Simulation summary

## Ti3Ga (space group P63/mmc), on the lattice of Ti3Sn
PBEsol+DMFT results
electronic heat capacity coefficient γ: 10.280 mJ/(mol K²)

## OsNi4 (space group Immm)
PBEsol+DMFT results
electronic heat capacity coefficient γ: 18.795 mJ/(mol K²)

## NiNb2S4Se2 (space group C2/m), +3.6% shear strain between [001] and [010]
PBEsol+DMFT results
electronic heat capacity coefficient γ: 4.599 mJ/(mol K²)

## PdPtSe4 (space group P21/c), 1 + 1 superlattice
PBEsol+DMFT results
electronic heat capacity coefficient γ: 6.012 mJ/(mol K²)

## Pt2NiGa (space group P4/mmm), +4.5% shear strain between [001] and [100]
PBEsol+DMFT results
electronic heat capacity coefficient γ: 17.072 mJ/(mol K²)

## ruthenia(1 0 0) surface (RuO2) (space group C2/m), 6.9 Å film
PBEsol+DMFT results
electronic heat capacity coefficient γ: 10.899 mJ/(mol K²)

## Y2ScRh3 (space group P4/mmm), (101) surface, 9.4 Å film
PBEsol+DMFT results
electronic heat capacity coefficient γ: 9.126 mJ/(mol K²)

## V4SnC2Se (space group P-6m2)
PBEsol+DMFT results
electronic heat capacity coefficient γ: 17.800 mJ/(mol K²)